orthorhombic Mg<sub>3</sub>Au<sub>2</sub>Cu [Cmmm, orthorhombic] / PET-OMat-S (machine-learned potential) / volume of the conventional unit cell 207.1 Å³ / number of formula units Z 2
rhombohedral Ti<sub>2</sub>GeN [R-3m, rhombohedral] / r2SCAN / conventional cell volume (hexagonal axes, 12 atoms) 155.3 Å³ / volume per atom 12.94 Å³